Crystal  Space group  Method  Formation energy [eV/atom]
ordered MgSn0.5Si0.5As2  I-4, tetragonal  r²SCAN+rVV10  -0.4
Ag2SbTeSe2  Cmc21, orthorhombic  r²SCAN+rVV10  0.0
C11H17ClPd  P-1, triclinic  r²SCAN+rVV10  -0.1
CaUP2  R-3m, rhombohedral  r²SCAN  -1.4
Na2Ti(OH)6  R-3, rhombohedral  r²SCAN+rVV10  -1.7
CsNaCeCl6  P-31c, trigonal  r²SCAN+rVV10  -2.3
rock-salt yttrium monoselenide  Fm-3m, cubic  r²SCAN  -2.0
CaIrGaSn  Amm2, orthorhombic  r²SCAN  -0.6
K2U2TiTe6  C2/m  r²SCAN+rVV10  -1.1
WSi  Pm-3m  r²SCAN  0.2
K2AgAs  Cmcm  r²SCAN+rVV10  -0.5
TaCu4Au5  P4/mmm, tetragonal  r²SCAN  -0.1